First-principles data

With r2SCAN+rVV10, we obtain for WScP$_2$ (P$\bar{1}$, No. 2) a magnetic moment per formula unit of 0.00 μB.

Calculations on IrCo4 (I4/m) with r2SCAN+SOC yield a net moment per formula unit of 8.19 μB.

With r2SCAN+D3, we obtain for Bi$_4$Pd$_3$Ce$_3$ (I$\bar{4}$3d, No. 220) a total magnetic moment per formula unit of 0.8 μB.

With r2SCAN meta-GGA, we obtain for Sc$_2$GeS (P4/nmm, No. 129) a total magnetic moment per formula unit of 0.00 μB.

Calculations on Cs$_2$GeI$_4$Cl$_2$ (I4/mmm, No. 139) with r2SCAN+rVV10 yield a total spin moment per formula unit of 0.00 μB.

With HSE06 hybrid DFT, we obtain for V3Si2O8 (P21/c) a magnetic moment of 0.00 μB per formula unit.

With r2SCAN meta-GGA, we obtain for Ga$_2$MgY$_2$ (P4/mbm, No. 127) a net moment of 0.00 μB/formula unit.

Calculations on Bi$_2$LaLiCs$_2$ (P$\bar{4}$m2, No. 115) with r2SCAN meta-GGA yield a magnetic moment of 0.00 μB per formula unit.

Calculations on CrTi3ZrN5 (I4mm) with DFT (PBEsol) (remark: another spin order may be lower) yield a total magnetic moment of 2.37 μB/formula unit.

With DFT (PBEsol), we obtain for AlMnLi$_2$O$_4$ (Pmn2$_1$, No. 31) (remark: another spin order may be lower) a total magnetic moment of 4.0 μB/formula unit.

Calculations on CuMg30AlO32 (P4/mmm) with HSE06 hybrid DFT yield a total magnetic moment of 0.00 μB/formula unit.

Calculations on copper disulfide (C2/m, No. 12) with r2SCAN+rVV10 yield a total magnetic moment per formula unit of 0.00 μB.

With r2SCAN meta-GGA, we obtain for Ga5RhDy (P4/mmm) (remark: 4f moments left out) a magnetic moment of 0.00 μB per formula unit.

With HSE06 hybrid DFT, we obtain for CuLi$_5$Se$_3$ (Imm2, No. 44) a total magnetic moment per formula unit of 0.00 μB.

Calculations on Ti3Si (Cmcm) with r2SCAN meta-GGA yield a total magnetic moment of 0.00 μB per formula unit.

Calculations on CrTeI (Pmma, No. 51) with r2SCAN+rVV10 (remark: the magnetic order is undecided) yield a total magnetic moment per formula unit of 0.00 μB.

Calculations on PuLiNaS$_3$ (P2$_1$/m, No. 11) with r2SCAN meta-GGA yield a net magnetic moment of 4.00 μB/formula unit.

With r2SCAN meta-GGA, we obtain for Mg$_{26}$SiTe$_{27}$ (R3m, No. 160) a magnetic moment of 0.00 μB per formula unit.

Calculations on FeRhNi2 (P4/mmm) with DFT (PBEsol) yield a total magnetic moment per formula unit of 4.75 μB.

With r2SCAN meta-GGA, we obtain for ZnCo$_3$Mn$_5$Ti$_3$ (P3m1, No. 156) (remark: doubtful; another spin order may be lower) a net magnetic moment of 2.45 μB per formula unit.

Calculations on ZrLa$_3$Sb$_5$ (P6$_3$/mcm, No. 193) with DFT-LDA yield a total magnetic moment of 0.00 μB/formula unit.

Calculations on T′-lanthanum cuprate (I4/mmm, No. 139) with HSE06 hybrid DFT yield a total spin moment of 0.00 μB per formula unit.

With DFT (PBEsol), we obtain for V3AuN (Pm-3m) a magnetic moment of 0.00 μB/formula unit.

Calculations on AlGeSe (R$\bar{3}$m, No. 166) with HSE06 hybrid DFT yield a total spin moment per formula unit of 0.00 μB.

With PBE+D3(BJ), we obtain for SnVS4 (P-3m1) (remark: another spin order may be lower) a total spin moment of 0.66 μB/formula unit.

With r2SCAN meta-GGA, we obtain for Gd3HCO2 (R-3m) (remark: the magnetic order is undecided) a total magnetization of 0.00 μB per formula unit.

Calculations on RuFeIr6 (P4/mmm) with DFT (PBEsol) yield a total spin moment per formula unit of 0.00 μB.

With r2SCAN meta-GGA, we obtain for AlScCa$_3$SiS$_8$ (Pc, No. 7) a total spin moment of 0.00 μB per formula unit.

With r2SCAN+rVV10, we obtain for Bi4SeS5 (P21/m) a total magnetic moment of 0.00 μB/formula unit.

Calculations on ZnMoO4 (P63mc) with r2SCAN meta-GGA yield a net moment per formula unit of 0.00 μB.

Calculations on RbSnF3 (R3m) with r2SCAN+rVV10 yield a total spin moment per formula unit of 0.00 μB.

With r2SCAN meta-GGA, we obtain for spiroffite-type Co$_2$Te$_3$O$_8$ a magnetic moment per formula unit of 0.00 μB.